Calculated properties

Au1 Hg2 In3 Li3 (P-62m) by DFT (r2SCAN) → mean atoms-in-molecules (AIM) basin volume for Li 4.0 Å^3, mean atoms-in-molecules (AIM) basin volume for Au 27.6 Å^3, mean atoms-in-molecules (AIM) basin volume for Hg 33.0 Å^3, mean atoms-in-molecules (AIM) basin volume for In 25.7 Å^3
α-ThSi2-type LaGe2 (I41/amd) by DFT (r2SCAN) → absorptive part of the interband relative permittivity at 3 eV 12, absorptive part of the interband relative permittivity at 5 eV 9.6